Formula  Symmetry  Theory  Remark  Result
Nb2FeNiSn2  No. 122  r2SCAN with spin–orbit coupling  -  magnitude of the valence-band spin splitting 18 meV; CB spin splitting 0.00 meV
CrVO4-type VPO4  No. 63  r2SCAN+U  without LO-TO splitting  highest optical phonon frequency at Γ 1138 cm^-1